When tetragonal Sc-Ru-Ga compound Sc₅Ru₄Ga (P4/mmm) is calculated with r2SCAN, the formation energy is -0.63 eV per atom.